r²SCAN predicts that LiLaTiO4 in P4/nmm (at 300 kelvin) has a lattice thermal conductivity (κl) along [100] of 7.1 W m⁻¹ K⁻¹, a lattice thermal conductivity κl in the b direction of 7.1 W m⁻¹ K⁻¹ and a lattice thermal conductivity along the c axis of 4.7 W m⁻¹ K⁻¹.